Simulation summary

When MoFe2AuN (P4/mmm) is calculated with mBEEF (remark: another spin order may be lower), the magnetic moment is 5.20 μB/formula unit. We ran PBE+U on Ca2 Co1 In1 O5 (Cc) and found that its net moment is 0.00 μB per formula unit. We ran r²SCAN on Mo1 O6 Rb1 Sb1 (P4_1) and found that its total spin moment is 0.00 μB per formula unit. When As2 Ru3 (P2_1/m) is calculated with r²SCAN+rVV10, the total spin moment per formula unit is 0.00 μB. We ran GGA-PBEsol on lanthanum vanadite (Imma) (remark: other calculations of this phase find no net moment) and found that its magnetic moment is 2.00 μB per formula unit. When Br3 Cd1 Ga1 (Pnma) is calculated with r²SCAN+rVV10, the total magnetic moment is 0.00 μB per formula unit. We ran r²SCAN+rVV10 on C3 Na3 O9 Y1 (Ama2) and found that its magnetic moment per formula unit is 0.00 μB. When B2 Ba1 F6 O1 (C2/c) is calculated with GGA-PBE, the total spin moment is 0.00 μB/formula unit. When Mo2 O6 Ta1 (Pna2_1) is calculated with r²SCAN+U, the total spin moment is 0.00 μB per formula unit. We ran r²SCAN+rVV10 on Ag1 Lu1 Te2 (P2/m) and found that its magnetic moment per formula unit is 0.00 μB. When Be3 Rh2 Sc1 (P6/mmm) is calculated with r²SCAN (remark: the magnetic order is undecided), the net magnetic moment is 0.37 μB per formula unit. We ran AM05 on PuPt3 (Pm-3m) (remark: doubtful) and found that its net magnetic moment per formula unit is 4.35 μB. When Au1 Sn1 V6 (Pm-3) is calculated with r²SCAN, the magnetic moment is 0.00 μB per formula unit. We ran r²SCAN+rVV10 on Li2Si3O7 (Pbcm) and found that its magnetic moment is 0.00 μB/formula unit. When PbBeF4 (P-3m1) is calculated with HSE06+D3, the net moment is 0.00 μB/formula unit. When La3 Sc1 (Pm-3m) is calculated with r²SCAN, the magnetic moment is 0.00 μB/formula unit.